DFT results

When YZrGa4 (I-4m2) is calculated with r2SCAN, the mean interband ε2 from 800 to 2500 nm is 23.

When tetragonal AlNi3Ca2As4 (P-4m2, no. 115) is calculated with r2SCAN, the mean interband ε2 from 800 to 2500 nm is 16.

When orthorhombic Ga3Rh (Cmcm, no. 63) is calculated with r2SCAN, the mean interband ε2 from 800 to 2500 nm is 24.

When MnNiAl2 (P4/mmm) is calculated with r2SCAN, the mean interband ε2 from 800 to 2500 nm is 9.8.